First-principles data

Sc5Si3 in P63/mcm was studied in DFT (r2SCAN), where its density of electronic states at ε_F equals 0.60 per eV per atom. Within DFT (r2SCAN), Sr2Ga3Si2 in #12 is found to have a resistivity × MFP, worst axis of 31.9 ×10⁻¹⁶ Ω m². Within DFT (r2SCAN), ordered Sr0.25Ca0.75Pd2 in #160 is found to have a Drude plasma energy ħΩ_p of 3.27 eV, an rms electron group velocity at E_F of 3.78 ×10⁵ m/s, a bulk resistivity × electron mean free path of 19.7 ×10⁻¹⁶ Ω m², a lowest plasma frequency ω_p of 3.21 eV, a maximum plasma frequency of 3.30 eV and a ρ × λ (best axis) of 19.5 ×10⁻¹⁶ Ω m². Within DFT (r2SCAN), the random-alloy phase of Mn5Si1.5Ge1.5 in #193 is found to have a formation energy of -0.3 eV atom⁻¹. Within DFT-PBEsol, In on the Si site (site 5 of 5) in triclinic CaSi2O5 (1 in every 8 substituted) is found to have a total magnetization of the cell of 1 μB and a highest spin moment of any atom of 0.431 μB. The (100) surface plane of LiTbO2 in #62 (top layer O, then Li) was studied in DFT (r2SCAN), where its displacement of surface oxygen atoms away from the middle of the slab equals -0.27 Å. Within DFT (r2SCAN), ZnGaAl2 in #123 is found to have an Al 3p electron count per atom (filled states) of 2.2 and a barycentre of the filled part of the Al 3p band referenced to the Fermi energy of -4.79 eV. MoRu5Ga4 in P4/mmm was studied in DFT (r2SCAN) (remark: metallic, and in good metals electrons carry most of the heat), where its bulk-to-shear modulus ratio equals 2.49, its P-wave velocity V_P equals 5.85 km s⁻¹, its transverse wave speed c_T equals 2.99 km s⁻¹, its average sound speed v_avg equals 3.35 km s⁻¹, its Θ_D equals 417 K and its κ_ph,min equals 1.1 W m⁻¹ K⁻¹. LiSr2CeSe4 in #10 was studied in r²SCAN+rVV10, where its formation energy equals -2.1 eV atom⁻¹. Within HISS, PdAgNiSn2 in #156 is found to have a DOS within ~0.2 eV of E_F of 0.229 states/eV per atom. P on the Se site (next to 3 Ag and 1 In) in AgInSe2 in #156 (1 in every 18 substituted) was studied in DFT-PBEsol, where its DOS within ~0.4 eV of E_F equals 0.195 states/eV per atom. BaTi2SnO6 in #160 was studied in r²SCANh, of the electrons alone, at long wavelengths, where its Δn equals 0.232 and its refractive index n equals 2.378.